Computed values

[r2SCAN+rVV10] Pm-3m TbZn(110) on I4/mmm NbGa3(112): work of separation = 2.71 J/m², shortest distance across = 2.52 Å, contact potential = -0.65 eV
[r2SCAN+rVV10] TiNiSn(110) (F-43m) covered by SiC(110) (F-43m): work of separation = 3.69 J/m², shortest distance across = 2.18 Å, interface dipole = 0.890 eV
[r2SCAN+rVV10] NiB(110) (Cmcm) covered by TaIr₃(100) (Pm-3m): work of separation = 4.51 J/m², shortest distance across = 2.14 Å, contact potential = 0.16 eV
[r2SCAN+rVV10] Bi₂Al₄O₉(100) (Pbam) covered by BaMgF₄(010) (Cmc2₁): work of separation = 0.765 J/m², shortest distance across = 2.44 Å, interface dipole = 1.51 eV
[r2SCAN+rVV10] Pm-3n Mo3Ga(100) on R-3c Al2O3(01-12) (remark: this method failed a lab check: work of separation): work of separation = 1.89 J/m²
[r2SCAN+rVV10] P42/ncm AuBr(001) on P-6m2 InSe(0001): work of separation = 0.19 J/m², shortest distance across = 3.41 Å, interface dipole = -0.02 eV
[r2SCAN+rVV10] LaCuOSe(100) (P4/nmm) covered by Zn₂SnO₄(010) (Imma) [spinel (110)]: work of separation = 1.44 J/m², shortest distance across = 2.05 Å, interface dipole = 0.906 eV
[r2SCAN+rVV10] InTe(111) (Fm-3m) covered by In(101) (I4/mmm): work of separation = 0.817 J/m², shortest distance across = 2.88 Å, contact potential = -0.0802 eV
[r2SCAN+rVV10] BaSrTi₂O₆(110) (I4mm) [perovskite (100)] covered by Co(100) (Fm-3m) (remark: this method failed a lab check: work of separation): work of separation = 1.94 J/m²
[r2SCAN+rVV10] Mg₂Ge(111) (Fm-3m) covered by TiB(101) (Pnma) (remark: this method failed a lab check: work of separation): work of separation = 2.26 J/m²
[r2SCAN+rVV10] Ge(100) (Fd-3m) covered by SrO₂(001) (I4/mmm): work of separation = 0.894 J/m², shortest distance across = 1.71 Å, interface dipole = 0.319 eV
[r2SCAN+rVV10] Te(10-10) (P3₁21) covered by NaMgAs(001) (P4/nmm): work of separation = 0.512 J/m², shortest distance across = 2.73 Å, interface dipole = -1.68 eV